Computed values

r2SCAN predicts that Al1 N1 Sc2 (space group P6_3/mmc) has a conventional cell volume of 129.0 Å³ and a number of atoms in the cell of 8.
PET-OMAD-S (machine-learned potential) predicts that Ag1 Pt2 Zn1 (space group P4/mmm) has a conventional cell volume (4 atoms) of 59.23 Å³ and a volume per atom of 14.81 Å³.
r2SCANh gives Ag40 S32 Sb7 Y1 (space group Cm) a cell volume (Z = 2) of 3418 Å³.
rSCAN predicts that Al3 As1 P2 (space group P3m1) has a conventional cell volume of 127.5 Å³ and a number of atoms in the cell of 6.
r2SCAN gives La4 Sc1 Y4 (space group I4/mmm) a unit cell volume of 620.8 Å³ and a number of formula units Z of 2.
r2SCAN gives NbZn (space group Fd-3m) a unit cell volume (96 atoms) of 1514 Å³.
r2SCAN gives SnIn2ZrO6 (space group R32) a unit cell volume (hexagonal axes) of 403.3 Å³, a number of atoms in the cell of 30 and a volume per atom of 13.44 Å³.
r2SCAN+D3(BJ)-ATM gives Al6 Cu3 Sr2 (space group P-62m) a unit cell volume (Z = 1) of 215.9 Å³.